{"compound": "EuGaTeO6", "space_group": "P-31c", "method": "r²SCAN", "electron mass (in the ab plane) [m_e]": 14, "electron mass (along c) [m_e]": 11}
{"compound": "TlBaVF₆", "space_group": "P3m1, trigonal", "method": "r²SCAN+U", "electron mass (in the ab plane) [m_e]": 48, "electron mass (along c) [m_e]": 25}
{"compound": "LaCm₃O₄Br₄", "space_group": "Amm2, orthorhombic", "method": "r²SCAN+rVV10", "electron mass (along a) [m_e]": 1.1, "electron mass (along b) [m_e]": 1.7, "electron mass (along c) [m_e]": 4.3}
{"compound": "ferrous niobate (FeNb₂O₆)", "space_group": "P4₂/mnm, tetragonal", "method": "r²SCAN+U", "electron mass (in the ab plane) [m_e]": 2.7, "electron mass (along c) [m_e]": 1.1}
{"compound": "Cu₂Sn₂Cl₇", "space_group": "C2/m, monoclinic", "method": "r²SCAN+rVV10", "electron mass (at 18° from a) [m_e]": 6.8, "electron mass (along b) [m_e]": 15, "electron mass (at 18° from the normal to the ab plane) [m_e]": 44}
{"compound": "Ra₂US₆", "space_group": "P4₂/nmc, tetragonal", "method": "r²SCAN+rVV10", "electron mass (in the ab plane) [m_e]": 4.9}
{"compound": "Rb₂Si₄O₉", "space_group": "P6₃/m, hexagonal", "method": "r²SCAN", "electron mass (in the ab plane) [m_e]": 0.47, "electron mass (along c) [m_e]": 0.40}
{"compound": "CsCuZrS3", "space_group": "Cmcm", "method": "r²SCAN", "electron mass (along a) [m_e]": 0.32, "electron mass (along c) [m_e]": 11, "electron mass (along b) [m_e]": 20}
{"compound": "IrSi₃As₂", "space_group": "P1, triclinic", "method": "r²SCAN", "electron mass (at 4° from [101]) [m_e]": 0.13, "electron mass (at 27° from b) [m_e]": 0.67, "electron mass (at 25° from [11−1]) [m_e]": 1.1}
{"compound": "CaZnTi₂O₆", "space_group": "C2/c, monoclinic", "method": "r²SCAN", "electron mass (at 12° from c) [m_e]": 1.5, "electron mass (at 12° from the normal to the bc plane) [m_e]": 6.3}
{"compound": "Cs₃RbNp₂Te₆", "space_group": "C2/m, monoclinic", "method": "r²SCAN+rVV10", "electron mass (at 2° from a) [m_e]": 23, "electron mass (along b) [m_e]": 50}
{"compound": "AgMgRhF₆", "space_group": "P3̄1c, trigonal", "method": "r²SCAN", "electron mass (in the ab plane) [m_e]": 9.6, "electron mass (along c) [m_e]": 4.6}
{"compound": "ScSbO3", "space_group": "R3m", "method": "r²SCAN", "electron mass (in the ab plane) [m_e]": 0.59, "electron mass (along c) [m_e]": 0.73}
{"compound": "BiSnO₂F", "space_group": "P2₁/m, monoclinic", "method": "r²SCAN", "electron mass (at 10° from the normal to the bc plane) [m_e]": 0.49, "electron mass (along b) [m_e]": 0.70, "electron mass (at 10° from c) [m_e]": 1.0}
{"compound": "K₂TaH₇", "space_group": "C2/c, monoclinic", "method": "r²SCAN", "electron mass (along c) [m_e]": 0.51, "electron mass (along b) [m_e]": 17}
{"compound": "LiNbO3-type zinc metatitanate", "method": "r²SCAN", "electron mass (in the ab plane) [m_e]": 3.6, "electron mass (along c) [m_e]": 2.3}
{"compound": "C6H7N3OS", "space_group": "P-1", "method": "r²SCAN+rVV10", "electron mass (at 15° from [1−1−1]) [m_e]": 3.9, "electron mass (at 14° from [111]) [m_e]": 6.8, "electron mass (at 6° from [01−1]) [m_e]": 36}
{"compound": "K₃Ac₃NpO₈", "space_group": "R3̄m, rhombohedral", "method": "r²SCAN", "electron mass (in the ab plane) [m_e]": 3.0, "electron mass (along c) [m_e]": 4.4}
{"compound": "CuC6H8O4·2H2O", "space_group": "P-1", "method": "r²SCAN+rVV10", "electron mass (at 30° from the normal to the ac plane) [m_e]": 4.5, "electron mass (at 9° from [011]) [m_e]": 8.1, "electron mass (at 3° from the normal to the bc plane) [m_e]": 22}
{"compound": "NaInTeSe", "space_group": "Cc", "method": "r²SCAN+rVV10", "electron mass (along b) [m_e]": 0.21, "electron mass (at 3° from c) [m_e]": 0.22, "electron mass (at 3° from the normal to the bc plane) [m_e]": 0.25}
{"compound": "Zn3In2O6", "space_group": "P1", "method": "r²SCAN", "electron mass (at 2° from the normal to the ab plane) [m_e]": 0.22, "electron mass (across that direction) [m_e]": 0.20}
{"compound": "Sr₂SiS₄", "space_group": "Ama2, orthorhombic", "method": "r²SCAN+rVV10", "electron mass (along b) [m_e]": 0.85, "electron mass (along c) [m_e]": 1.1, "electron mass (along a) [m_e]": 1.5}
{"compound": "Ca2ZnN2", "space_group": "I4/mmm", "method": "r²SCAN", "electron mass (in the ab plane) [m_e]": 0.83}
{"compound": "K₂CdSi", "space_group": "Cmcm, orthorhombic", "method": "r²SCAN", "electron mass (along c) [m_e]": 0.32, "electron mass (along a) [m_e]": 0.66, "electron mass (along b) [m_e]": 1.8}